Simulation summary

Formula, Symmetry, Functional, Remark, Result, measured
Cs2Ge2Se5, "C2/c, No. 15", r²SCAN+rVV10, -, E above hull 0.0 meV atom⁻¹; energy of cohesion 3.42 eV atom⁻¹; theoretical density 4.28 g/cm3, Cs2Ge2Se5 (monoclinic): density = 4.26 g/cm³ (calculated from X-ray cell)
Ba4Nb25O40, "P2/m, No. 10", r²SCAN, -, computed energy band gap 0.00 eV, -
ordered Ba0.75Ca0.25Si2, "R32, No. 155", SCAN, doubtful: the gap is so narrow that the bands may be crossed or inverted, computed energy band gap 0.10 eV, -
AuCu–amorphous Al2O3 interface, -, r²SCAN with HSE06 band edges, a learned potential made the glass; doubtful, barrier height ΦBp 3.77 eV, -
Co10AlB3, "Fm-3m, No. 225", r²SCAN, -, ΔEf -0.14 eV atom⁻¹, -
Cs3BeF5, "I4/mcm, No. 140", r²SCAN, -, G-modulus 12.1 GPa; Young's modulus E 31.7 GPa; Poisson's ratio ν 0.31; theoretical density 4.53 g/cm3; hydrostatic bulk modulus 27.4 GPa; elastic anisotropy (universal index) 0.28, -
orthorhombic UB2C, -, r²SCAN, -, real part of the dielectric constant at a wavelength of 633 nm 4.5; Im(ε) at 633 nm 18, -
Y4AlGe3, Pmm2, r²SCAN, -, B0 81 GPa, -
Tl2CeP2S7, "P21/c, No. 14", r²SCAN+rVV10, -, E above hull 0.0 meV atom⁻¹; energy of cohesion 4.04 eV atom⁻¹; theoretical density 4.60 g/cm3; formation energy per atom including spin-orbit coupling -0.870 eV atom⁻¹, -
KNb0.25Ta0.75O3–Sr0.5Ba0.5TiO3 heterointerface on a (001) SrTiO3 substrate, -, a dielectric-dependent hybrid with spin–orbit coupling, this method failed a lab check: barrier for electrons, conduction band offset of Sr0.5Ba0.5TiO3 with respect to KNb0.25Ta0.75O3 0.207 eV, -
C8H14CuN4O8, P21/c, HSE, -, computed minimum direct energy gap 4.33 eV, -
CrS, C2/c, "BEEF-vdW, with its ensemble's spread", -, ΔEf -0.59 eV atom⁻¹, "formation enthalpy = -155.6 kJ/mol (monoclinic, 298 K)"